Simulation summary

r2SCAN+rVV10 run on monoclinic La6As5Se (#12) finished: bulk modulus = 73 GPa
DFT (r2SCAN) run on tetragonal Bi2GdO4Br (#123) finished: bulk modulus = 73 GPa